At the DFT (PBE) level, rhombohedral HfV (R-3m) shows a unit cell volume (hexagonal axes, Z = 3) of 110.1 Å³ and a volume per atom of 18.36 Å³.